According to r²SCAN, Rb2CaPbF6 in Fm-3m, No. 225 has an energy above hull of 37 meV/atom, a cohesive energy of 4.34 eV/atom, a density of 4.47 g/cm³ and a formation energy with spin-orbit coupling of -3.139 eV/atom.

At the r²SCAN+SOC level, electron carriers in Hg3AsS4Cl in P63mc, No. 186 shows a Seebeck coefficient at 300 K (doping 1e+18 per cm³) of -434 μV/K, a Seebeck coefficient at 300 K (doping 1e+19 per cm³) of -239 μV/K and a Seebeck coefficient at 300 K (doping 1e+20 per cm³) of -73 μV/K.